First-principles data

## Mg4HgS2Se3 (R3m), shear strain of +3.6% between the [11-20] and [0001] directions
DFT-PBEsol results
remark: without LO-TO splitting
highest zone-center phonon frequency: 376 cm⁻¹

## Nb(100)/HfO2(010) [Pbca] contact
r2SCAN+rVV10 with HSE06 band edges results
remark: this method failed a lab check: a barrier's change between two metals on one substrate
electron barrier: 1.20 eV
hole barrier: 4.81 eV

## half-Heusler MnAuSn
r2SCAN+SOC results
orbital moments (spins along a, Mn): 0.013 μB
orbital moments (spins along a, Au): 0.029 μB
orbital moments (spins along a, Sn): -0.004 μB

## silicon monotelluride (Cmc2_1)
r2SCAN+SOC results
remark: The undoped crystal's own electrons and holes change the coefficient by 10 μV/K or more up to 10¹⁸ per cm³ at 600 K and up to 10¹⁹ at 900 K, and the second set's often at heavier doping and lower temperature too. Those values, of which some even have their sign reversed, hang on the gap, and on giving electrons and holes the same relaxation time. r2SCAN usually makes a gap too narrow. HSE06 gives these bands a gap of 0.91 eV
undoped Seebeck coefficient (a, 300 K): -784 μV/K
undoped Seebeck coefficient (a, 600 K): -406 μV/K
undoped Seebeck coefficient (a, 900 K): -282 μV/K
undoped Seebeck coefficient (b, 300 K): -487 μV/K
undoped Seebeck coefficient (b, 600 K): -246 μV/K
undoped Seebeck coefficient (b, 900 K): -152 μV/K